When hole carriers in indium monosulfide in P-6m2 is calculated with HSE06 + spin-orbit coupling, the Seebeck coefficient at room temperature and a carrier concentration of 1e+18 cm⁻³ is 465 μV/K, the Seebeck coefficient at room temperature and a carrier concentration of 1e+19 cm⁻³ is 271 μV/K and the Seebeck coefficient at room temperature and a carrier concentration of 1e+20 cm⁻³ is 103 μV/K. We ran HSE06 + spin-orbit coupling on holes in Zr2TiNi4Sb4 in I-42m and found that its Seebeck coefficient at room temperature and a carrier concentration of 1e+18 cm⁻³ is 538 μV/K, its Seebeck coefficient at room temperature and a carrier concentration of 1e+19 cm⁻³ is 340 μV/K, its Seebeck coefficient at room temperature and a carrier concentration of 1e+20 cm⁻³ is 145 μV/K and its Seebeck coefficient at room temperature and a carrier concentration of 1e+21 cm⁻³ is 55 μV/K. We ran HSE06 + spin-orbit coupling on hole carriers in NaSn2(PO4)3 in R-3 (remark: The holes are so heavy that they may hop rather than move in bands, which the calculation assumes) and found that its Seebeck coefficient at room temperature and a carrier concentration of 1e+18 cm⁻³ is 740 μV/K, its Seebeck coefficient at room temperature and a carrier concentration of 1e+19 cm⁻³ is 541 μV/K, its Seebeck coefficient at room temperature and a carrier concentration of 1e+20 cm⁻³ is 342 μV/K and its Seebeck coefficient at room temperature and a carrier concentration of 1e+21 cm⁻³ is 140 μV/K. We ran r2SCAN + spin-orbit coupling on hole carriers in CsTmS2 in R-3m and found that its Seebeck coefficient at room temperature and a carrier concentration of 1e+18 cm⁻³ is 522 μV/K, its Seebeck coefficient at room temperature and a carrier concentration of 1e+19 cm⁻³ is 330 μV/K, its Seebeck coefficient at room temperature and a carrier concentration of 1e+20 cm⁻³ is 166 μV/K and its Seebeck coefficient at room temperature and a carrier concentration of 1e+21 cm⁻³ is 62 μV/K. We ran HSE06 + spin-orbit coupling on electrons in NaBS2O8 in P2/c and found that its Seebeck coefficient at room temperature and a carrier concentration of 1e+18 cm⁻³ is -424 μV/K, its Seebeck coefficient at room temperature and a carrier concentration of 1e+19 cm⁻³ is -232 μV/K and its Seebeck coefficient at room temperature and a carrier concentration of 1e+20 cm⁻³ is -78 μV/K. We ran r2SCAN + spin-orbit coupling on hole carriers in potassium stannate trihydrate in R-3 (remark: The holes are so heavy that they may hop rather than move in bands, which the calculation assumes) and found that its Seebeck coefficient at room temperature and a carrier concentration of 1e+18 cm⁻³ is 792 μV/K, its Seebeck coefficient at room temperature and a carrier concentration of 1e+19 cm⁻³ is 594 μV/K, its Seebeck coefficient at room temperature and a carrier concentration of 1e+20 cm⁻³ is 396 μV/K and its Seebeck coefficient at room temperature and a carrier concentration of 1e+21 cm⁻³ is 201 μV/K. We ran r2SCAN + spin-orbit coupling on electron carriers in Sr2ZnF6 in Cmce and found that its Seebeck coefficient at room temperature and a carrier concentration of 1e+18 cm⁻³ is -435 μV/K, its Seebeck coefficient at room temperature and a carrier concentration of 1e+19 cm⁻³ is -242 μV/K, its Seebeck coefficient at room temperature and a carrier concentration of 1e+20 cm⁻³ is -86 μV/K and its Seebeck coefficient at room temperature and a carrier concentration of 1e+21 cm⁻³ is -21 μV/K. When hole carriers in Cs2KRh(CN)6 in P2_1/c is calculated with r2SCAN + spin-orbit coupling (remark: The holes are so heavy that they may hop rather than move in bands, which the calculation assumes), the Seebeck coefficient at room temperature and a carrier concentration of 1e+18 cm⁻³ is 760 μV/K, the Seebeck coefficient at room temperature and a carrier concentration of 1e+19 cm⁻³ is 561 μV/K, the Seebeck coefficient at room temperature and a carrier concentration of 1e+20 cm⁻³ is 362 μV/K and the Seebeck coefficient at room temperature and a carrier concentration of 1e+21 cm⁻³ is 153 μV/K. When hole carriers in BaSi2P2 in P4_2mc is calculated with r2SCAN + spin-orbit coupling (remark: The undoped crystal's own electrons and holes change the coefficient by 10 μV/K or more up to 10¹⁸ per cm³ at 900 K, and the second set's often at heavier doping and lower temperature too. Those values hang on the gap, and on giving electrons and holes the same relaxation time. r2SCAN usually makes a gap too narrow. HSE06 gives these bands a gap of 1.33 eV), the Seebeck coefficient at room temperature and a carrier concentration of 1e+18 cm⁻³ is 350 μV/K, the Seebeck coefficient at room temperature and a carrier concentration of 1e+19 cm⁻³ is 166 μV/K and the Seebeck coefficient at room temperature and a carrier concentration of 1e+20 cm⁻³ is 50 μV/K. When hole carriers in LiBrO4·3H2O in P6_3mc is calculated with r2SCAN + spin-orbit coupling, the Seebeck coefficient at room temperature and a carrier concentration of 1e+18 cm⁻³ is 724 μV/K, the Seebeck coefficient at room temperature and a carrier concentration of 1e+19 cm⁻³ is 525 μV/K, the Seebeck coefficient at room temperature and a carrier concentration of 1e+20 cm⁻³ is 326 μV/K and the Seebeck coefficient at room temperature and a carrier concentration of 1e+21 cm⁻³ is 116 μV/K. When hole carriers in Ca2NbN3 in C2/c is calculated with HSE06 + spin-orbit coupling, the Seebeck coefficient at room temperature and a carrier concentration of 1e+18 cm⁻³ is 449 μV/K, the Seebeck coefficient at room temperature and a carrier concentration of 1e+19 cm⁻³ is 256 μV/K, the Seebeck coefficient at room temperature and a carrier concentration of 1e+20 cm⁻³ is 96 μV/K and the Seebeck coefficient at room temperature and a carrier concentration of 1e+21 cm⁻³ is 24 μV/K. When electron carriers in HoAgPb in P6_3mc is calculated with r2SCAN + spin-orbit coupling (remark: The undoped crystal's own electrons and holes change the coefficient by 10 μV/K or more up to 10²¹ per cm³ at 300 K, up to 10²¹ at 600 K and up to 10²¹ at 900 K, and the second set's often at heavier doping and lower temperature too. Those values hang on the overlap, and on giving electrons and holes the same relaxation time. r2SCAN can close a real gap), the Seebeck coefficient at room temperature and a carrier concentration of 1e+18 cm⁻³ is -15 μV/K, the Seebeck coefficient at room temperature and a carrier concentration of 1e+19 cm⁻³ is -15 μV/K, the Seebeck coefficient at room temperature and a carrier concentration of 1e+20 cm⁻³ is -15 μV/K and the Seebeck coefficient at room temperature and a carrier concentration of 1e+21 cm⁻³ is -15 μV/K.